Computed values

crystal; space group; system; theory; density of states within about 0.4 eV of the Fermi level [states/eV per atom]
bcc columbium; -; -; rSCAN; 1.398
SrIn₆Ga₂; P4/mmm, No. 123; Ge_{Ga} center, 1/8 substitution; PBEsol; 0.411